Simulation summary

crystal, space group, system, method, remark, result
CaNi2(VO)2(PO4)4, Pmc21, -, r2SCAN+U, -, volume magnetization μ0M 0.14 T
molybdenum oxide MoO2, Pa-3, applied [001]–[110] shear of +1.2%, r2SCAN, -, electronic density of states near the Fermi level (within about 0.4 eV) 0.232 states/eV per atom; spin polarization around the Fermi energy 96.78 %; max. atomic spin moment ms 1.925 μ_B; strain energy per atom 0.578 meV per atom; τ 1.495 GPa
Cs2NaNiCl6, P-3m1, -, r2SCAN, -, average spin moment per Ni atom including induced moments 1 μ_B
LaPtSbO6, P312, electrons, r2SCAN + SOC, -, absolute Seebeck coefficient S(T = 900 K) at doping level N = 1e+18 cm⁻³ -819 μV/K; absolute Seebeck coefficient S(T = 900 K) at doping level N = 1e+19 cm⁻³ -621 μV/K; absolute Seebeck coefficient S(T = 900 K) at doping level N = 1e+20 cm⁻³ -423 μV/K; absolute Seebeck coefficient S(T = 900 K) at doping level N = 1e+21 cm⁻³ -226 μV/K
SrAg2SnSe3S, P1, -, r2SCAN+rVV10 and r2SCAN, signs depend on the cell's orientation, piezoelectric coefficient e11 -0.17 C m⁻²; piezoelectric coefficient e12 -0.03 C m⁻²; piezoelectric coefficient e13 -0.16 C m⁻²; piezoelectric coefficient e14 -0.03 C m⁻²; piezoelectric coefficient e15 -0.21 C m⁻²; piezoelectric coefficient e16 -0.12 C m⁻²
TiSiO4, F-43m, under biaxial strain of +3% in the (001) plane, PBEsol, -, minimum optical phonon frequency ω_min at the Γ point (imaginary modes negative) 69.32 1/cm
chalcopyrite MgGeAs2, -, "germanium antisite on the arsenic site (Ge_As), under the most favorable growth conditions for the defect", r2SCAN with HSE06 band edges, -, defect formation enthalpy with the Fermi energy at midgap 1.33 eV
delta-NaAsSe2, -, -, rVV10, -, ΔHf -0.55 eV atom⁻¹